the strontium niobium oxide SrNb₆O₁₆ (Amm2) was studied in HSE06 hybrid DFT, where its computed direct gap E_g^dir equals 3.88 eV, its mass density equals 5.09 g/cc and its energy above the convex hull of competing phases equals 24 meV per atom.
the Ba-Rh-Bi compound Ba₂Rh₃Bi₅ (Ibam) was studied in r²SCAN+rVV10, where its formation enthalpy equals -0.52 eV/atom.
Within r2SCAN meta-GGA, the terbium cobalt silicide TbCoSi (Pnma) (remark: The state that began with all its spins parallel has moments of quite other sizes, and lies 35 meV per spin above this order in r2SCAN, which is far less than in the model. So its spins don't follow the model, and none of these values can be relied on) is found to have a Néel temperature excluding 4f moments of 256 K, a magnetic ordering temperature in the mean-field approximation with 4f moments omitted of 331 K, a θ_CW without 4f moments of -292 K, a spin wave (SW) bandwidth W_SW of 357 meV and a spin-wave velocity v_sw (maximum) of 100 km s⁻¹.
amorphous Zr–Mo–Si alloy (67 at.% Zr, 23 at.% Mo and 10 at.% Si) was studied in r2SCAN meta-GGA (remark: a learned potential made the glass), where its ρ equals 6.972 g/cc, its average CN equals 12.377, its mean bond length equals 3.091 Å and its per-atom formation energy equals -0.056 eV/atom.
Within r2SCAN meta-GGA, the bismuth indium sulfide Bi₃InS₆ (R3m) is found to have a powder d_eff of 11.8 pm/V, a d_max for E(2ω) ∥ E(ω) of 17.1 pm/V and a nonlinear optical Miller delta δ_M of 0.014 pm/V.
Mg vacancy in Mg2SeS (R-3m) (in the growth that favours it most) was studied in r²SCAN with HSE06 band edges, where its formation energy in the +2 charge state with the Fermi level at the valence band maximum equals 1.10 eV, its formation energy in the -1 charge state with the Fermi level at the valence band maximum equals 2.25 eV and its formation energy in the -2 charge state with the Fermi level at the valence band maximum equals 2.97 eV.
A neutral Ir vacancy in LaIrCu (C2/m) (36-atom cell) was studied in r²SCAN+D3(BJ), where its N(E) within ~0.4 eV of E_F equals 0.529 states/eV per atom.
Ti3MoC3 (Cmcm) was studied in isotropic Eliashberg theory in r²SCAN, where its T_c (isotropic Migdal–Eliashberg) equals 0.2 K.
Within optB88-vdW, the Ti-Ir-Pt-Au compound TiIrPtAu (Pmmm) is found to have a formation enthalpy of -0.55 eV/atom.
NaCdPO4 (Pnma) (at 600 K) was studied in r2SCAN meta-GGA, where its percentage ratio of third-order to harmonic forces under classical thermal sampling equals 20, its four-phonon scattering as a percentage of all scattering of heat-carrying phonons equals 18 and its tunnelling contribution as a percentage of thermal conductivity equals 32.
Sr₂GeP₂ (P2₁/c) was studied in r²SCAN+SOC, where its spin splitting ΔE_VB equals 0.00 meV, its linear-in-k valence-band spin-splitting parameter equals 0.00 eV Å, its CB spin splitting equals 0.00 meV and its conduction-band spin-splitting constant α equals 0.00 eV Å.
Within Boltzmann equation in the hybrid HSE06, La2PbO (R-3m) (temperature: 300) (remark: without scattering by electrons; metallic, and in good metals electrons carry most of the heat; the lattice part leaves out scattering by electrons, so may be too high) is found to have a Tr(κ_ph)/3 at 300 K at the HSE06 level of 2.59 W/m-K, a lowest directional lattice thermal conductivity at 300 K from the Boltzmann transport equation with HSE06 of 2.58 W/m-K and a ratio of κ_L along the most conductive direction to that along the least conductive at 300 K (Boltzmann transport, HSE06) of 1.01.